Computed values

PBEsol gives PdNi2Al3 [P4/mmm] a conventional cell volume (6 atoms) of 75.14 Å³.

PBEsol gives Y2PtTe [R-3m] a conventional cell volume (hexagonal axes) of 313.0 Å³ and a number of formula units Z of 3.

r2SCAN gives Al3B2P5 [Imm2] a conventional cell volume (Z = 2) of 333.9 Å³ and a volume per atom of 16.69 Å³.

r2SCAN predicts that SrLaCrRuO6 [P2_1] has a conventional cell volume of 239.4 Å³ and a number of formula units Z of 2.

PET-OMat-S (machine-learned potential) predicts that Ga2AlN3 [C222] has a conventional cell volume (24 atoms) of 273.0 Å³.

PBEsol predicts that praseodymium trihydride [Pnnm] has a conventional cell volume of 404.0 Å³ and a number of formula units Z of 10.

GFN1-xTB (tight binding) gives Ga4PAs3 [P-43m] a conventional cell volume of 188.9 Å³, a number of formula units Z of 1 and a volume per atom of 23.61 Å³.

TM predicts that TiFeO3 [Amm2] has a conventional cell volume of 116.7 Å³ and a number of atoms in the cell of 10.

PBEsol predicts that Mn3Co4Ga [P4/mmm] has a conventional cell volume of 89.18 Å³ and a number of formula units Z of 1.

PET-OMAD-S+D3(BJ) (machine-learned potential) predicts that Zn6Te2SSe3 [C2] has a conventional cell volume of 546.5 Å³, a number of atoms in the cell of 24 and a volume per atom of 22.77 Å³.

MACE-MPA-0 (machine-learned potential) gives SnGeTe2 [P4/mmm] a conventional cell volume of 119.6 Å³, a number of formula units Z of 1 and a volume per atom of 29.91 Å³.

SevenNet-0 (machine-learned potential) gives ZrGeSi2O8 [C2] a conventional cell volume (24 atoms) of 444.9 Å³.

vdW-DF-cx predicts that Ba2OI2 [Ibam] has a conventional cell volume (Z = 4) of 700.2 Å³.

PBEsol gives Hg2SeTe [P-4m2] (remark: doubtful) a conventional cell volume (4 atoms) of 127.0 Å³.

r2SCAN predicts that Cr6NiPt [Pm-3] has a conventional cell volume of 94.96 Å³, a number of atoms in the cell of 8 and a volume per atom of 11.87 Å³.

r2SCAN gives LaAgO2 [R-3m] a conventional cell volume (hexagonal axes, Z = 3) of 233.0 Å³.

r2SCAN+rVV10 predicts that K2Ti5O8N2 [C2/m] has a conventional cell volume of 413.1 Å³ and a number of atoms in the cell of 34.

PBEsol predicts that ZrSiC2 [Pmc21] has a conventional cell volume (8 atoms) of 101.8 Å³ and a volume per atom of 12.72 Å³.

PBEsol gives ordered AgAl0.5Ga0.5STe [C2] a conventional cell volume (16 atoms) of 398.9 Å³.

r2SCAN gives WIrB4 [Pmma] a conventional cell volume (Z = 2) of 111.6 Å³.

r2SCAN predicts that KSc2Hf5N8 [R-3m] has a conventional cell volume (hexagonal axes) of 592.8 Å³, a number of formula units Z of 3 and a volume per atom of 12.35 Å³.

Stillinger-Weber (force field) predicts that ordered Cd0.25Hg0.75Te [Amm2] has a conventional cell volume (16 atoms) of 540.3 Å³.

r2SCAN predicts that Ir7Al [Fm-3m] has a conventional cell volume of 451.5 Å³ and a number of formula units Z of 4.

HSE06 predicts that SrTiPt2Ga [I-4m2] has a conventional cell volume of 201.3 Å³ and a number of atoms in the cell of 10.

PET-OMat-S (machine-learned potential) gives In2Ga4P3Sb3 [P3m1] a conventional cell volume of 326.3 Å³ and a number of atoms in the cell of 12.

PET-MAD-S 1.6 (machine-learned potential) gives aluminum niobate [P-4m2] a conventional cell volume of 59.24 Å³, a number of atoms in the cell of 6 and a volume per atom of 9.873 Å³.

optB86b-vdW predicts that InAsSe [C2/m] has a conventional cell volume of 313.0 Å³ and a number of formula units Z of 4.

r2SCAN+rVV10 gives Cd2Al2S5 [R3m] a conventional cell volume (hexagonal axes) of 570.0 Å³, a number of atoms in the cell of 27 and a volume per atom of 21.11 Å³.

PBEsol gives Lu4Sc11O21 [P-1] a conventional cell volume of 401.8 Å³ and a number of atoms in the cell of 36.

HSEsol predicts that NiPbO3 [R-3] has a conventional cell volume (hexagonal axes, Z = 6) of 447.7 Å³ and a volume per atom of 14.92 Å³.

LDA predicts that HfAuGa [F-43m] has a conventional cell volume (Z = 4) of 232.3 Å³ and a volume per atom of 19.36 Å³.

r2SCAN predicts that beta-brass (CuZn) [Pm-3m] has a conventional cell volume of 25.08 Å³ and a number of formula units Z of 1.